Computed values

SrNbF$_{7}$ (P2$_{1}$/m, #11)
functional: r²SCAN
rms displacement at 298 K (F, a): 0.124 Å
rms displacement at 298 K (F, b): 0.134 Å
rms displacement at 298 K (F, c): 0.126 Å

Zn$_{2}$GeSiP$_{4}$ (I-4, #82)
functional: r²SCAN
rms displacement at 298 K (P, c): 0.079 Å
rms displacement at 298 K (P, perpendicular to c): 0.078 Å

BiCrO3 (C2/c)
functional: r2SCAN+U
rms displacement at 298 K (Bi, a): 0.075 Å
rms displacement at 298 K (Bi, b): 0.075 Å
rms displacement at 298 K (Bi, c): 0.076 Å
rms displacement at 298 K (Cr, a): 0.058 Å
rms displacement at 298 K (Cr, b): 0.058 Å
rms displacement at 298 K (Cr, c): 0.057 Å

RbLiS (P4/nmm)
functional: r²SCAN
rms displacement at 298 K (Rb, c): 0.139 Å
rms displacement at 298 K (Rb, perpendicular to c): 0.132 Å
rms displacement at 298 K (Li, c): 0.138 Å
rms displacement at 298 K (Li, perpendicular to c): 0.137 Å
rms displacement at 298 K (S, c): 0.123 Å
rms displacement at 298 K (S, perpendicular to c): 0.107 Å

AgCuPO$_{4}$ (I-4, #82)
functional: r²SCAN
rms displacement at 298 K (Ag, c): 0.140 Å
rms displacement at 298 K (Ag, perpendicular to c): 0.098 Å
rms displacement at 298 K (Cu, c): 0.131 Å
rms displacement at 298 K (Cu, perpendicular to c): 0.080 Å
rms displacement at 298 K (P, c): 0.101 Å
rms displacement at 298 K (P, perpendicular to c): 0.072 Å

BaCu$_{2}$As$_{2}$ (I4/mmm, #139)
functional: r²SCAN
rms displacement at 298 K (Ba, c): 0.108 Å
rms displacement at 298 K (Ba, perpendicular to c): 0.097 Å
rms displacement at 298 K (Cu, c): 0.119 Å
rms displacement at 298 K (Cu, perpendicular to c): 0.140 Å
rms displacement at 298 K (As, c): 0.126 Å
rms displacement at 298 K (As, perpendicular to c): 0.110 Å

olivine-type LiMnAsO$_{4}$
functional: r2SCAN+U
rms displacement at 298 K (As, a): 0.076 Å
rms displacement at 298 K (As, b): 0.077 Å
rms displacement at 298 K (As, c): 0.068 Å
rms displacement at 298 K (O, a): 0.103 Å
rms displacement at 298 K (O, b): 0.102 Å
rms displacement at 298 K (O, c): 0.088 Å

BaSrSi$_{4}$ (Pnma, #62)
functional: r²SCAN
rms displacement at 298 K (Ba, a): 0.110 Å
rms displacement at 298 K (Ba, b): 0.111 Å
rms displacement at 298 K (Ba, c): 0.106 Å
rms displacement at 298 K (Sr, a): 0.148 Å
rms displacement at 298 K (Sr, b): 0.115 Å
rms displacement at 298 K (Sr, c): 0.129 Å

Dy$_{3}$CoGaSe$_{7}$ (P6$_{3}$, #173)
functional: r²SCAN
rms displacement at 298 K (Dy, c): 0.099 Å
rms displacement at 298 K (Dy, perpendicular to c): 0.101 Å
rms displacement at 298 K (Co, c): 0.108 Å
rms displacement at 298 K (Co, perpendicular to c): 0.109 Å
rms displacement at 298 K (Ga, c): 0.085 Å
rms displacement at 298 K (Ga, perpendicular to c): 0.099 Å

SiSeS (P2$_{1}$/c, #14)
functional: r2SCAN+rVV10
rms displacement at 298 K (Si, a): 0.154 Å
rms displacement at 298 K (Si, b): 0.136 Å
rms displacement at 298 K (Si, c): 0.112 Å
rms displacement at 298 K (Se, a): 0.174 Å
rms displacement at 298 K (Se, b): 0.150 Å
rms displacement at 298 K (Se, c): 0.116 Å

Sr$_{5}$Ir$_{3}$O$_{12}$ (P-62m, #189)
functional: r²SCAN
rms displacement at 298 K (Sr, c): 0.068 Å
rms displacement at 298 K (Sr, perpendicular to c): 0.080 Å
rms displacement at 298 K (Ir, c): 0.052 Å
rms displacement at 298 K (Ir, perpendicular to c): 0.060 Å
rms displacement at 298 K (O, c): 0.074 Å
rms displacement at 298 K (O, perpendicular to c): 0.079 Å

C$_{8}$H$_{10}$CoN$_{4}$O$_{6}$S$_{2}$ (P-1, #2)
functional: r2SCAN+rVV10
rms displacement at 298 K (H, a): 0.178 Å
rms displacement at 298 K (H, b): 0.175 Å
rms displacement at 298 K (H, c): 0.145 Å
rms displacement at 298 K (S, a): 0.125 Å
rms displacement at 298 K (S, b): 0.137 Å
rms displacement at 298 K (S, c): 0.094 Å